Cd₅STeSe₃ (space group P1) by WC (remark: doubtful: it includes the strain energy of another functional's geometry) → ΔH_mix relative to Cd₅STe₄ (I-4) and Cd₅SSe₄ (I-4) 4.037 meV/atom